Computed values

According to r²SCAN, La₂NORh₄Si₄ in P4/mmm (1/1 superlattice) has an average volume per atom of 15.9 A^3/atom.